First-principles data

compound	symmetry	system	measured	method	remark	result
ordered MoSi0.5Ge1.5	Cm	-	-	r²SCAN	doubtful	resistivity at 300 K 22.5 μΩ cm
TmNi4In	F-43m	-	-	r²SCAN	-	unscreened plasma energy of free electrons 3.47 eV; lowest plasmon 14.36 eV; plasmonic quality −ε1/ε2 at 633 nm 0.56; sunlight absorbed by an opaque piece 39 %; daylight through a 10 nm film 34 %; mean interband ε2 from 800 to 2500 nm 52
Na3LiPb3O8	R-3m	-	-	r²SCAN	-	energy above hull 60 meV/atom; cohesive energy 3.75 eV/atom; density 6.80 g/cm³; formation energy with spin-orbit coupling -1.299 eV/atom
alpha-MgSO4	-	Cu replacing Mg (Cu_Mg)	-	HSE	-	transition level above valence band (+1/0) 0.04 eV; transition level below conduction band (+1/0) 7.75 eV; transition level above valence band (0/-1) 3.97 eV; transition level below conduction band (0/-1) 3.82 eV
Rh4Pt4Sn	I4/mmm	-	-	r²SCAN	-	states at Fermi level with spin-orbit coupling 1.03 per eV per atom
Zr2GaP	Cmcm	-	-	r2SCAN+SOC	doubtful: it includes the strain energy of another functional's geometry	formation energy -1.15 eV/atom
Fe3CuSi4	R3	-	-	r²SCAN	-	volume 11.1 Å³/atom
MnCoSiGe (Ge fraction 0.25)	Pnma	random alloy	-	r²SCAN	-	mean nearest neighbour distances (Mn–Si) 2.56 Å; mean nearest neighbour distances (Mn–Ge) 2.59 Å; mean nearest neighbour distances (Co–Si) 2.25 Å; mean nearest neighbour distances (Co–Ge) 2.31 Å
Hf2Pt3Pd	-	(110) film, about 7 Å thick, with Rh for the outermost Pd	-	GGA-PBEsol	-	density of states within about 0.2 eV of the Fermi level 0.778 states/eV per atom
Sn6TeSe2S3	C2/m	-	-	r2SCAN+rVV10	-	absorption of a small sphere in water (400 to 700 nm) 10 μm²/μm³; absorption of a small sphere in water (700 to 1350 nm) 2.3 μm²/μm³
Cu3PSe2S2	Pmn21	-	-	HSE06 + SOC	-	undoped conductivity over relaxation time (a, 900 K) 0.0012 ×10¹⁸ per Ω m s; undoped conductivity over relaxation time (b, 900 K) 0.00018 ×10¹⁸ per Ω m s; undoped conductivity over relaxation time (c, 900 K) 0.00057 ×10¹⁸ per Ω m s
PtAg3	Pm-3m	at 2 GPa	-	r²SCAN	-	lowest optical phonon at the zone centre (negative if imaginary) 114.4 cm⁻¹
C8H8AgN3O3	P-1	-	-	HSE	-	calculated least direct gap 3.81 eV; calculated band gap with spin-orbit coupling 3.79 eV
CuScZrS4	Imma	-	-	r²SCAN	without LO-TO splitting	highest zone-center phonon 370 cm-1
cubic SrCl2	-	-	bulk modulus = 34.3 GPa	PET-OMAD-S (machine-learned potential)	-	bulk modulus 37 GPa
bilayer with Mo0.5W0.5S2 on top of HfSSe	-	-	-	r2SCAN+rVV10 with HSE06 band edges	this method failed a lab check: barrier for holes	hole barrier from the lower sheet into the upper -0.127 eV
CsAuF5	C2/m	-	-	r²SCAN	-	lowest optical phonon at the zone centre (negative if imaginary) 64.08 cm⁻¹
MnGa4	Pnnm	-	-	PBEsol+DMFT at 600 K with a fixed double counting	-	magnetic ions' share of the states at the poorer edge of the gap by DMFT, taken as 0 if there is no gap or a wide band sets it 0.00 %
K2Mg(SeO3)2	R-3m	-	-	r²SCAN	-	mean Bader basin volume (K) 18.3 Å³; mean Bader basin volume (Mg) 4.8 Å³; mean Bader basin volume (Se) 13.8 Å³; mean Bader basin volume (O) 15.7 Å³
B6O (10-11) (R-3m)/Si3Ge (210) (P-4m2) [diamond structure (310)] stack	-	-	-	r2SCAN+rVV10	-	work of separation 3.40 J/m²; shortest distance across 1.83 Å; interface dipole 0.438 eV
Ti3Fe2Ru	P4/mmm	-	-	r²SCAN	-	log moment slope with log volume 9.28; hydrostatic bulk modulus 164 GPa
Y8C3OSe3	R-3m	-	-	r²SCAN	-	interband ε2 (3 eV) 6.7; interband ε2 (5 eV) 6.9
SnF4 (001) (I4/mmm)/NaCl (100) (Fm-3m) stack	-	-	-	r2SCAN+rVV10	-	work of separation 0.325 J/m²; shortest distance across 2.28 Å; interface dipole 0.0658 eV
BaInFeF6	P3m1	-	-	HSE	-	formation energy -2.90 eV/atom